Simulation summary

[Eliashberg theory (on r2SCAN's linear response, with PBEsol's spin-orbit correction)] Th4CN3 (space group I4/mmm): Sommerfeld coefficient γ (r2SCAN, SOC-corrected where applicable) = 14.90 mJ/(mol K²), anisotropic Eliashberg Tc with the r2SCAN functional (incl. SOC correction, if any) = 10.1 K, electron-phonon coupling constant = 0.80, isotropic Eliashberg T_c = 10.0 K, relative spread of the superconducting gap over the Fermi surface (r2SCAN, with any SOC correction) = 29 %, clean-limit λ_L (r2SCAN, SOC-corrected where applicable) = 47 nm
[r2SCAN + SOC] Ba2Ca2Bi2Se (space group I4/mmm) (remark: The undoped crystal's own electrons and holes change the coefficient by 10 μV/K or more up to 10¹⁸ per cm³ at 600 K and up to 10¹⁹ at 900 K, and the second set's often at heavier doping and lower temperature too. Those values hang on the gap, and on giving electrons and holes the same relaxation time. r2SCAN usually makes a gap too narrow. HSE06 gives these bands a gap of 0.45 eV): thermopower S (undoped, a direction, 300 K) = 35 μV/K, thermopower S (undoped, a direction, 600 K) = -4 μV/K, thermopower S (undoped, a direction, 900 K) = -13 μV/K, undoped c-axis Seebeck coefficient at 600 K = 249 μV/K, undoped c-axis Seebeck coefficient at 900 K = 235 μV/K
[SevenNet-l3i5 (machine-learned potential)] Ga3AlP3Sb (space group Cm): lowest zone-centre optic mode frequency (negative when imaginary) = 67.93 cm^-1
[r2SCAN+rVV10] EuAtBr (space group Pnma): total magnetic moment per atom = 2.33 μB/atom